DFT results

crystal & space group & functional & Drude plasma frequency [eV] \\
\hline
intermetallic Sc$_6$Co$_2$In & Immm, no. 71 & r2SCAN, from the optical spectrum & 1.55 \\
CaDyTe2 & P4/mmm & r2SCAN, from the optical spectrum & 4.31 \\